First-principles data

r²SCAN predicts that YRhIn5 (space group #123) has a N(E_F) of 0.30 per eV per atom.

r²SCAN gives Ni2RhZn2 (space group #12) a N(E_F) of 0.71 per eV per atom.

r²SCAN gives Y2NiIn3 (space group #25) a N(E_F) of 0.55 per eV per atom.

r2SCAN+rVV10 predicts that BaIrGeBi (space group P4/nmm) has a N(E_F) of 0.30 per eV per atom.

r²SCAN predicts that Hf6PdIn2 (space group #189) has a N(E_F) of 0.71 per eV per atom.

r2SCAN+rVV10 gives Cs5Au2HCl (space group #63) a N(E_F) of 0.44 per eV per atom.

r²SCAN predicts that La2ScAl (space group #99) has a N(E_F) of 0.83 per eV per atom.

r²SCAN predicts that Lu5Si3O (space group #140) has a N(E_F) of 0.49 per eV per atom.

r²SCAN predicts that Zr2PdCu3Al2 (space group #156) has a N(E_F) of 0.32 per eV per atom.

r2SCAN+rVV10 gives BaSrSb (space group P4/nmm) a N(E_F) of 0.10 per eV per atom.

r²SCAN gives MgPd2Sb (space group #194) a N(E_F) of 0.27 per eV per atom.

r²SCAN gives TiVCu4Zn2 (space group #123) a N(E_F) of 0.44 per eV per atom.

r2SCAN+rVV10 predicts that CoMnSe4 (space group P2/m) has a N(E_F) of 0.42 per eV per atom.

r²SCAN predicts that Y5ZrRu6 (space group #71) has a N(E_F) of 0.53 per eV per atom.

r²SCAN gives CaMnRhSi2 (space group #119) a N(E_F) of 0.36 per eV per atom.

r²SCAN predicts that Sr2Pt4AgIn3 (space group #115) has a N(E_F) of 0.39 per eV per atom.

r²SCAN predicts that Ba4Cu2Si21 (space group Ama2) has a N(E_F) of 0.17 per eV per atom.

r²SCAN predicts that Sr3Zn4Al2 (space group #12) has a N(E_F) of 0.51 per eV per atom.

r²SCAN predicts that V4Mn3Co (space group #47) has a N(E_F) of 0.53 per eV per atom.

r2SCAN+rVV10 gives RbMn3Sb5 (space group #191) a N(E_F) of 0.40 per eV per atom.

r²SCAN predicts that SrPd2In (space group #51) has a N(E_F) of 0.39 per eV per atom.

r²SCAN predicts that CaAuZnGa2 (space group #44) has a N(E_F) of 0.36 per eV per atom.

r²SCAN gives YNi4In (space group #65) a N(E_F) of 0.63 per eV per atom.

r²SCAN gives HoPtSi (space group #62) a N(E_F) of 0.40 per eV per atom.